Computed values

| Formula | Symmetry | System | Method | Remark | Result |
|---|---|---|---|---|---|
| lucabindiite (KAs₄O₆Cl) | - | - | the Bethe-Salpeter equation (on r2SCAN's bands) | - | BSE binding energy of the lowest singlet exciton 0.676 eV; E(first bright exciton) − E(S1) 0.000 meV; total oscillator strength of the lowest bright exciton 6.11 per nm³; first bright exciton's oscillator strength in its most strongly absorbed polarisation 9.2 per nm³; singlet–triplet exchange splitting of the lowest exciton 695.9 meV |
| trigonal potassium manganese fluoride K₂MnF₆ | P-3m1, no. 164 | - | r2SCAN meta-GGA | - | formation energy per atom -3.0 eV/atom |
| trigonal VWCN | P3m1, no. 156 | - | r2SCAN meta-GGA | doubtful | phonon-limited in-plane resistivity ρab at 300 K 26.27 micro-ohm cm; ρph(300 K) along c 24.82 micro-ohm cm; λe-ph 0.111; average distance an electron travels between collisions at 300 K 17.68 nm |
| YSc2B6 | P6/mmm | - | r2SCAN meta-GGA | - | density 4.20 g/cm³; crystal binding energy relative to isolated atoms 6.28 eV/atom; DOS(EF) 0.284 per eV per atom |
| RaHgTeS | P63mc | - | r2SCAN with independent particles and vdW-DF-cx's gap, where absorption reaches 1 per μm | - | absorption onset (α = 1 μm⁻¹) 0.41 eV |
| MgMn2F6 | R3 | - | r2SCAN+U | - | total magnetic moment per atom 0.0 μB per atom |
| chalcopyrite CuInSe₂ | - | (110) facet, film 4.2 angstroms in thickness | GGA-PBEsol | doubtful: it includes the strain energy of another functional's geometry | surface energy γ 0.4 J m-2 |
| ThSe2 | Pnma | - | HSE06 hybrid DFT | - | theoretical minimum direct energy gap 1.23 eV |